{"formula": "Sr2In5Sn", "sg": "I4mm", "xc": "r²SCAN", "energy above the convex hull [meV/atom]": 54, "cohesion energy [eV/atom]": 2.79, "Fermi-level density of states [per eV per atom]": 0.35, "Sommerfeld parameter γ from the bare DOS at EF [mJ/(mol K²)]": 6.56, "mass per unit volume [g/cm³]": 6.02, "formation energy with SOC [eV/atom]": -0.442}
{"formula": "SrAg2SiTe4", "sg": "I222", "xc": "r2SCAN+rVV10", "energy above the convex hull [meV/atom]": 21, "cohesion energy [eV/atom]": 3.44, "Fermi-level density of states [per eV per atom]": 0.03, "Sommerfeld parameter γ from the bare DOS at EF [mJ/(mol K²)]": 0.48, "mass per unit volume [g/cm³]": 5.81, "formation energy with SOC [eV/atom]": -0.544}
{"formula": "Ba2GeAsP", "sg": "P21/m", "xc": "r2SCAN+rVV10", "energy above the convex hull [meV/atom]": 95, "cohesion energy [eV/atom]": 4.02, "Fermi-level density of states [per eV per atom]": 0.31, "Sommerfeld parameter γ from the bare DOS at EF [mJ/(mol K²)]": 3.60, "mass per unit volume [g/cm³]": 4.92}
{"formula": "Mn2RhAu", "sg": "Pmmm", "xc": "r²SCAN", "energy above the convex hull [meV/atom]": 0.0, "cohesion energy [eV/atom]": 4.26, "Fermi-level density of states [per eV per atom]": 0.13, "Sommerfeld parameter γ from the bare DOS at EF [mJ/(mol K²)]": 1.16, "mass per unit volume [g/cm³]": 11.39, "formation energy with SOC [eV/atom]": -0.447}
{"formula": "ZrTiAl", "sg": "Cmcm", "xc": "r²SCAN", "energy above the convex hull [meV/atom]": 43, "cohesion energy [eV/atom]": 5.01, "Fermi-level density of states [per eV per atom]": 0.61, "Sommerfeld parameter γ from the bare DOS at EF [mJ/(mol K²)]": 4.29, "mass per unit volume [g/cm³]": 4.93}
{"formula": "ErPt2Si2", "sg": "P4/nmm", "xc": "r²SCAN", "remark": "4f levels left out", "energy above the convex hull [meV/atom]": 0.0, "Fermi-level density of states [per eV per atom]": 0.43, "Sommerfeld parameter γ from the bare DOS at EF [mJ/(mol K²)]": 5.10, "mass per unit volume [g/cm³]": 12.05, "formation energy with SOC [eV/atom]": -1.121}
{"formula": "Ir2NbGa", "sg": "P4/mmm", "xc": "r²SCAN", "energy above the convex hull [meV/atom]": 23, "cohesion energy [eV/atom]": 6.49, "Fermi-level density of states [per eV per atom]": 0.39, "Sommerfeld parameter γ from the bare DOS at EF [mJ/(mol K²)]": 3.68, "mass per unit volume [g/cm³]": 15.33, "formation energy with SOC [eV/atom]": -0.594}
{"formula": "HfV2Ni4As4", "sg": "Pm", "xc": "r²SCAN", "energy above the convex hull [meV/atom]": 0.0, "cohesion energy [eV/atom]": 4.75, "Fermi-level density of states [per eV per atom]": 0.34, "Sommerfeld parameter γ from the bare DOS at EF [mJ/(mol K²)]": 8.9, "mass per unit volume [g/cm³]": 8.43, "formation energy with SOC [eV/atom]": -0.585}
{"formula": "Sc2Mg", "sg": "I4/mmm", "xc": "r²SCAN", "energy above the convex hull [meV/atom]": 0.0, "cohesion energy [eV/atom]": 3.29, "Fermi-level density of states [per eV per atom]": 0.53, "Sommerfeld parameter γ from the bare DOS at EF [mJ/(mol K²)]": 3.78, "mass per unit volume [g/cm³]": 2.62}
{"formula": "Ba6MgIn2", "sg": "C2/m", "xc": "r²SCAN", "energy above the convex hull [meV/atom]": 41, "cohesion energy [eV/atom]": 2.37, "Fermi-level density of states [per eV per atom]": 0.44, "Sommerfeld parameter γ from the bare DOS at EF [mJ/(mol K²)]": 9.36, "mass per unit volume [g/cm³]": 4.11}
{"formula": "Ni2RhPt3", "sg": "P4/mmm", "xc": "r²SCAN", "energy above the convex hull [meV/atom]": 11, "cohesion energy [eV/atom]": 5.39, "Fermi-level density of states [per eV per atom]": 0.99, "Sommerfeld parameter γ from the bare DOS at EF [mJ/(mol K²)]": 13.98, "mass per unit volume [g/cm³]": 16.34, "formation energy with SOC [eV/atom]": -0.088}
{"formula": "Ti2FeIn", "sg": "P4/mmm", "xc": "r²SCAN", "energy above the convex hull [meV/atom]": 20, "cohesion energy [eV/atom]": 4.33, "Fermi-level density of states [per eV per atom]": 0.57, "Sommerfeld parameter γ from the bare DOS at EF [mJ/(mol K²)]": 5.40, "mass per unit volume [g/cm³]": 6.72}
{"formula": "HgTaSe2", "sg": "P-6m2", "xc": "r2SCAN+rVV10", "energy above the convex hull [meV/atom]": 57, "cohesion energy [eV/atom]": 4.27, "Fermi-level density of states [per eV per atom]": 0.52, "Sommerfeld parameter γ from the bare DOS at EF [mJ/(mol K²)]": 4.88, "mass per unit volume [g/cm³]": 8.88, "formation energy with SOC [eV/atom]": -0.631}
{"formula": "RhSi4As4", "sg": "P1", "xc": "r²SCAN", "energy above the convex hull [meV/atom]": 77, "cohesion energy [eV/atom]": 4.17, "Fermi-level density of states [per eV per atom]": 0.32, "Sommerfeld parameter γ from the bare DOS at EF [mJ/(mol K²)]": 6.84, "mass per unit volume [g/cm³]": 4.95}
{"formula": "MgTaRh2", "sg": "Fm-3m", "xc": "r²SCAN", "energy above the convex hull [meV/atom]": 24, "cohesion energy [eV/atom]": 5.74, "Fermi-level density of states [per eV per atom]": 0.72, "Sommerfeld parameter γ from the bare DOS at EF [mJ/(mol K²)]": 6.80, "mass per unit volume [g/cm³]": 11.2, "formation energy with SOC [eV/atom]": -0.609}
{"formula": "CaLaNi", "sg": "Immm", "xc": "r2SCAN+rVV10", "energy above the convex hull [meV/atom]": 90, "cohesion energy [eV/atom]": 3.86, "Fermi-level density of states [per eV per atom]": 0.74, "Sommerfeld parameter γ from the bare DOS at EF [mJ/(mol K²)]": 5.25, "mass per unit volume [g/cm³]": 4.56}
{"formula": "BaBi4O6Br2", "sg": "I4/mmm", "xc": "r2SCAN+rVV10", "energy above the convex hull [meV/atom]": 136, "cohesion energy [eV/atom]": 4.04, "Fermi-level density of states [per eV per atom]": 0.10, "Sommerfeld parameter γ from the bare DOS at EF [mJ/(mol K²)]": 3.1, "mass per unit volume [g/cm³]": 8.03, "formation energy with SOC [eV/atom]": -1.410}
{"formula": "EuCo2Ga8", "sg": "Pbam", "xc": "r²SCAN", "energy above the convex hull [meV/atom]": 0.0, "cohesion energy [eV/atom]": 3.46, "Fermi-level density of states [per eV per atom]": 0.21, "Sommerfeld parameter γ from the bare DOS at EF [mJ/(mol K²)]": 5.4, "mass per unit volume [g/cm³]": 7.85}
{"formula": "Y3Pt2ZnIn3", "sg": "P-62m", "xc": "r²SCAN", "energy above the convex hull [meV/atom]": 1, "cohesion energy [eV/atom]": 4.55, "Fermi-level density of states [per eV per atom]": 0.37, "Sommerfeld parameter γ from the bare DOS at EF [mJ/(mol K²)]": 7.92, "mass per unit volume [g/cm³]": 9.07, "formation energy with SOC [eV/atom]": -0.939}
{"formula": "Zr4Ni2H9", "sg": "P-1", "xc": "r²SCAN", "energy above the convex hull [meV/atom]": 48, "cohesion energy [eV/atom]": 4.04, "Fermi-level density of states [per eV per atom]": 0.30, "Sommerfeld parameter γ from the bare DOS at EF [mJ/(mol K²)]": 10.5, "mass per unit volume [g/cm³]": 6.24}
{"formula": "FeRuPt14", "sg": "Amm2", "xc": "r²SCAN", "energy above the convex hull [meV/atom]": 63, "cohesion energy [eV/atom]": 5.69, "Fermi-level density of states [per eV per atom]": 1.31, "Sommerfeld parameter γ from the bare DOS at EF [mJ/(mol K²)]": 49.4, "mass per unit volume [g/cm³]": 19.84, "formation energy with SOC [eV/atom]": -0.030}
{"formula": "Nb2RuAl3", "sg": "P63/mmc", "xc": "r²SCAN", "energy above the convex hull [meV/atom]": 23, "cohesion energy [eV/atom]": 5.53, "Fermi-level density of states [per eV per atom]": 0.64, "Sommerfeld parameter γ from the bare DOS at EF [mJ/(mol K²)]": 9.00, "mass per unit volume [g/cm³]": 6.59}
{"formula": "La2IrZnIn", "sg": "P21/m", "xc": "r²SCAN", "energy above the convex hull [meV/atom]": 47, "cohesion energy [eV/atom]": 4.41, "Fermi-level density of states [per eV per atom]": 0.56, "Sommerfeld parameter γ from the bare DOS at EF [mJ/(mol K²)]": 6.60, "mass per unit volume [g/cm³]": 8.38, "formation energy with SOC [eV/atom]": -0.629}
{"formula": "ScZr2Ru5B2", "sg": "P4/mbm", "xc": "r²SCAN", "energy above the convex hull [meV/atom]": 33, "cohesion energy [eV/atom]": 6.57, "Fermi-level density of states [per eV per atom]": 0.62, "Sommerfeld parameter γ from the bare DOS at EF [mJ/(mol K²)]": 14.7, "mass per unit volume [g/cm³]": 9.01}